Simulation summary

Calculations on titanium vanadium oxide (Ti3VO8) (Cm, no. 8) with DFT (r2SCAN) yield a unit-cell volume of 284.4 Å³, a number of atoms in the cell of 24 and a volume per atom of 11.85 Å³.
Calculations on Ga4S4TeSe (Imm2) with DFT (LDA) yield a unit-cell volume of 481.2 Å³, a number of formula units Z of 2 and a volume per atom of 24.06 Å³.
With DFT (r2SCAN), we obtain for hafnium thallium gallium carbide (Hf10Tl2Ga3C6) (P-6m2, no. 187) a unit-cell volume of 343.4 Å³, a number of formula units Z of 1 and a volume per atom of 16.35 Å³.
Calculations on monoclinic InGaO3 with DFT-PBEsol yield a unit-cell volume of 246.2 Å³ and a number of atoms in the cell of 20.
With Stillinger-Weber (force field), we obtain for cadmium zinc telluride (Cd3ZnTe4) (Cm, no. 8) a unit-cell volume of 1040 Å³ and a number of formula units Z of 4.
With mBEEF, we obtain for vacancy-ordered double perovskite cesium tellurium bromide a unit-cell volume (Z = 4) of 1430 Å³ and a volume per atom of 39.72 Å³.
With PET-OMat-S (machine-learned potential), we obtain for the Be-Mn-Au-Ag compound Be3MnAu3Ag (R3, no. 146) a unit-cell volume (hexagonal axes, Z = 3) of 336.9 Å³.
Calculations on Cd2 Mg3 S3 Se2 (R3m, no. 160) with DFT (r2SCAN) yield a unit-cell volume (hexagonal axes) of 753.0 Å³ and a number of formula units Z of 3.
With PET-OMat-S (machine-learned potential), we obtain for Al5 As3 P1 Sb1 (Imm2, no. 44) a unit-cell volume of 484.0 Å³ and a number of formula units Z of 2.
Calculations on the Au-Ni-Sn compound AuNiSn (P-62m, no. 189) with DFT (r2SCAN) yield a unit-cell volume of 151.7 Å³ and a number of formula units Z of 3.
Calculations on fluorite-type LaH2 (Fm-3m) with r2SCAN0 yield a unit-cell volume (12 atoms) of 181.9 Å³.
With r2SCAN+U, we obtain for barium iron chromium oxide (Ba2FeCrO5) (P-6m2, no. 187) a unit-cell volume (18 atoms) of 286.0 Å³.
Calculations on tantalum carbide (Ta5C3) (Pbca, no. 61) with DFT (r2SCAN) yield a unit-cell volume of 841.6 Å³ and a number of atoms in the cell of 64.
With DFT (LDA), we obtain for Cd4 S1 Se3 (P4/mmm, no. 123) a unit-cell volume (8 atoms) of 168.8 Å³.
With HISS, we obtain for diyttrium carbide electride a unit-cell volume (hexagonal axes, 9 atoms) of 207.5 Å³.
With r2SCAN+rVV10, we obtain for KTl2TbBr6 (R3) a unit-cell volume (hexagonal axes) of 1094 Å³ and a number of formula units Z of 3.
Calculations on the Cr-Cu compound CrCu3 (Fm-3m, no. 225) with DFT (r2SCAN) (remark: not the ground state) yield a unit-cell volume of 199.3 Å³, a number of atoms in the cell of 16 and a volume per atom of 12.46 Å³.
With DFT (r2SCAN), we obtain for the V-Mo-Fe compound VMoFe (I4mm, no. 107) a unit-cell volume (Z = 2) of 81.96 Å³ and a volume per atom of 13.66 Å³.
With DFT-PBEsol, we obtain for Cd2 Se3 Te1 Zn2 (Cm, no. 8) a unit-cell volume of 424.3 Å³, a number of formula units Z of 2 and a volume per atom of 26.52 Å³.
With DFT-PBE, we obtain for the Cu-Pb-Ga compound Cu6PbGa (Pmm2, no. 25) a unit-cell volume (Z = 1) of 117.0 Å³ and a volume per atom of 14.63 Å³.
With DFT-PBEsol, we obtain for calcium yttrium silver sulfide (CaY2Ag2S5) (Cm, no. 8) a unit-cell volume (Z = 2) of 439.6 Å³.
With DFT (r2SCAN), we obtain for L21 ErCu2In a unit-cell volume (16 atoms) of 279.2 Å³.
With DFT (r2SCAN), we obtain for indium aluminum nitride (InAl2N3) (P-3m1, no. 164) a unit-cell volume (Z = 1) of 58.14 Å³.
With r2SCAN+U, we obtain for MgMnO3 (R-3) a unit-cell volume (hexagonal axes, 30 atoms) of 290.1 Å³.
With MACE-MPA-0 (machine-learned potential), we obtain for Ba1 O6 Sc1 Sr1 Ti1 (F-43m, no. 216) a unit-cell volume (Z = 4) of 541.9 Å³ and a volume per atom of 13.55 Å³.
Calculations on the Al-W compound AlW4 (I4/m, no. 87) with DFT (r2SCAN) yield a unit-cell volume (10 atoms) of 156.5 Å³.
With r2SCAN-L, we obtain for the Zr-Co-Zn-In compound ZrCoZnIn (F-43m, no. 216) a unit-cell volume (16 atoms) of 261.4 Å³.
Calculations on cesium tin cadmium telluride (Cs2SnCd2Te4) (C2/m, no. 12) with DFT (r2SCAN) yield a unit-cell volume of 700.8 Å³, a number of atoms in the cell of 18 and a volume per atom of 38.93 Å³.
With SevenNet-l3i5 (machine-learned potential), we obtain for yttrium indium sulfide (Y2In2S) (R-3m, no. 166) a unit-cell volume (hexagonal axes, 15 atoms) of 385.1 Å³.
With DFT-PBEsol, we obtain for cesium copper zirconium sulfide (CsCuZrS3) (Cmcm, no. 63) a unit-cell volume of 552.7 Å³, a number of formula units Z of 4 and a volume per atom of 23.03 Å³.
With r2SCAN+rVV10, we obtain for Br1 I11 Pb4 Zn2 (Pm, no. 6) a unit-cell volume of 723.8 Å³, a number of formula units Z of 1 and a volume per atom of 40.21 Å³.
Calculations on Cu2CdSnO4 (P-3m1) with DFT-PBEsol yield a unit-cell volume of 115.8 Å³ and a number of atoms in the cell of 8.